Calculated properties

Li$_{2}$H$_{6}$PtO$_{6}$ in P$\bar{3}$, -2.25% biaxial strain in the (0001) plane by BEEF-vdW -> calculated E$_{g}$ (direct) 2.671 eV